C14H14N2S3 (space group P-1); r2SCAN+rVV10; mean Bader charge on carbon atoms -0.01 e; mean Bader charge on hydrogen atoms 0.09 e; mean Bader charge on nitrogen atoms -0.83 e; mean Bader charge on sulfur atoms 0.17 e